Simulation summary

With r²SCAN, we obtain for AgSn6As2P (R-3m, rhombohedral) a mean absorption of a small sphere in water from 700 to 1350 nm of 2.0 μm² per μm³ and a mean absorption of a small sphere in water from 400 to 700 nm of 8.4 μm² per μm³. With LAK, we obtain for NaCl-type SrS (ε_[001] = -0.5%, uniaxial) a hole mass (harmonic mean over directions) of 0.604 m_e, an energy relative to the unstrained cell of 0.336 meV/atom and a uniaxial stress, positive in tension of -0.601 GPa. With GGA-PBEsol, we obtain for cubic AlP a rise of pressure for each kelvin at fixed volume and 300 K by PBEsol of 0.77 MPa/K. With optB86b-vdW, we obtain for GaI2Br (C2/m, monoclinic) a computed band gap of 2.09 eV. With HSE06, we obtain for Sc3InAlN5(010) surface (Imm2, orthorhombic) (thickness t = 9.0 Å) a surface ionization energy of 4.55 eV. Calculations on vacancy-ordered double perovskite Cs2PdBr6 (Fm-3m, cubic) with r²SCAN yield an energy of formation of -1.19 eV/atom. With GGA-PBEsol, we obtain for vacancy-ordered double perovskite Cs2WCl6 (Fm-3m, cubic) a density of states within about 0.2 eV of the Fermi level of 1.299 states/eV per atom, a shear modulus (Hill average) of 6.35 GPa, a Young's modulus (Hill average) of 16.25 GPa, an elastic constant C11 of 18.85 GPa, an elastic constant C12 of 9.08 GPa and an elastic constant C44 of 7.56 GPa. Calculations on K2PdAs2 (Cmcm, orthorhombic) with HSEsol yield a computed least direct gap of 1.80 eV and a density of 3.81 g/cm³.